Calculated properties

r2SCAN meta-GGA gives CrCuTeO₆ (space group P4₂nm, no. 102) a formation energy per atom of -1.34 eV/atom. r2SCAN meta-GGA gives Zn₁₇ScLa₁₇GeSi₁₈ (space group Pmm2, no. 25) a formation energy per atom of -0.71 eV/atom. r2SCAN meta-GGA gives CaMgO₂ (space group Pmmn, no. 59) a formation energy per atom of -3.04 eV/atom. DFT (PBEsol) gives Mg2Cu2PAs (space group P-6m2) a formation energy per atom of -0.35 eV/atom. r2SCAN+U gives TiCaP₂O₆ (space group P2₁, no. 4) a formation energy per atom of -2.81 eV/atom. r2SCAN meta-GGA gives SnZnTi (space group Cmmm, no. 65) a formation energy per atom of -0.22 eV/atom. r2SCAN meta-GGA gives VTaTi₂N₆ (space group P4mm, no. 99) a formation energy per atom of -1.24 eV/atom. r2SCAN+rVV10 gives KLaPaS4 (space group Imma) a formation energy per atom of -2.00 eV/atom. r2SCAN meta-GGA predicts that In₂ZnIr₂ (space group C2/c, no. 15) has a formation energy per atom of -0.18 eV/atom. r2SCAN meta-GGA predicts that Sm3CoAlS7 (space group P63) has a formation energy per atom of -1.85 eV/atom. r2SCANh gives chalcopyrite MgSiP₂ (space group I4̄2d, no. 122) a formation energy per atom of -0.54 eV/atom. MACE-MPA-0 (machine-learned potential) gives ZnMg₃SeTe₃ (space group Cm, no. 8) a formation energy per atom of -0.86 eV/atom. r2SCAN meta-GGA predicts that GaZr2MoN5 (space group P21/c) has a formation energy per atom of -1.15 eV/atom. r2SCAN meta-GGA predicts that Pd₂HgKF₈ (space group P1̄, no. 2) has a formation energy per atom of -1.74 eV/atom. DFT-LDA gives CH7In3O (space group P-1) (remark: doubtful: it includes the strain energy of another functional's geometry) a formation energy per atom of 0.19 eV/atom. PET-OMat-S (machine-learned potential) predicts that HfAgZn2 (space group F-43m) has a formation energy per atom of -0.08 eV/atom. r2SCAN meta-GGA predicts that SnIrMnU (space group F4̄3m, no. 216) has a formation energy per atom of -0.30 eV/atom. In experiments on CdAs2 (I4122), the formation enthalpy is -4.2 kcal/mol (298 K). r2SCAN+rVV10 gives CdAs₂ (space group Pna2₁, no. 33) a formation energy per atom of -0.11 eV/atom. r2SCAN+U gives AlInNiBr₆ (space group P1̄, no. 2) a formation energy per atom of -0.97 eV/atom. r2SCAN meta-GGA gives AlGaAg₂O₄ (space group I4̄, no. 82) a formation energy per atom of -1.71 eV/atom. DFT (PBEsol) predicts that MoNb₂SiGe (space group Pmc2₁, no. 26) has a formation energy per atom of -0.49 eV/atom. r2SCAN+U predicts that SrMn(AsO4)2 (space group C2/m) has a formation energy per atom of -1.95 eV/atom. r2SCAN meta-GGA gives Zr₂BS (space group R3̄m, no. 166) a formation energy per atom of -1.36 eV/atom. r2SCAN+U predicts that Cu3Co4ZrO12 (space group Im-3) has a formation energy per atom of -1.37 eV/atom. r2SCAN meta-GGA predicts that RuP3O9 (space group P-1) has a formation energy per atom of -2.01 eV/atom. DFT (PBEsol) gives PtBaF (space group R3̄m, no. 166) a formation energy per atom of -2.24 eV/atom. r2SCAN meta-GGA predicts that RhSr₂O₄ (space group I4₁/acd, no. 142) has a formation energy per atom of -2.22 eV/atom. r2SCAN meta-GGA gives CdBeGe₂P₄ (space group I4̄, no. 82) a formation energy per atom of -0.21 eV/atom. PET-MAD-S 1.6 (machine-learned potential) predicts that MgPb₂SSe₂ (space group Imm2, no. 44) has a formation energy per atom of -0.92 eV/atom. r2SCAN meta-GGA predicts that Au₃CuPa₂ (space group Pmm2, no. 25) has a formation energy per atom of -0.26 eV/atom. r2SCAN+rVV10 predicts that C17H20F2N4O3S (space group P1) has a formation energy per atom of -0.22 eV/atom. optB88-vdW predicts that GaFeMg (space group I4mm, no. 107) (remark: not the ground state; doubtful: it includes the strain energy of another functional's geometry) has a formation energy per atom of 0.09 eV/atom.